DFT results

Ge5La5Pt2 (space group C2/m); r2SCAN; states at the Fermi level per eV per atom of its element (La 5d) 0.36; states at the Fermi level per eV per atom of its element (La 4f) 0.063; states at the Fermi level per eV per atom of its element (Pt 5d) 0.24; states at the Fermi level per eV per atom of its element (Ge 4s) 0.033; states at the Fermi level per eV per atom of its element (Ge 4p) 0.40
AlNi2Sc (space group Fm-3m); r2SCAN; states at the Fermi level per eV per atom of its element (Sc 3d) 0.42; states at the Fermi level per eV per atom of its element (Ni 3d) 0.56; states at the Fermi level per eV per atom of its element (Al 3p) 0.39
Mg3Sn2Sr (space group C2/m); r2SCAN; states at the Fermi level per eV per atom of its element (Sr 4d) 0.24; states at the Fermi level per eV per atom of its element (Sn 5s) 0.013; states at the Fermi level per eV per atom of its element (Sn 5p) 0.53
AgNiY2 (space group P2_1/m); r2SCAN; states at the Fermi level per eV per atom of its element (Y 4d) 0.81; states at the Fermi level per eV per atom of its element (Ni 3d) 0.26; states at the Fermi level per eV per atom of its element (Ag 4d) 0.034